Computed values

Crystal	Space group	Theory	Conventional cell volume (24 atoms) [Å³]
RbSc3Hf2N6	P-3m1	DFT-r2SCAN	309.1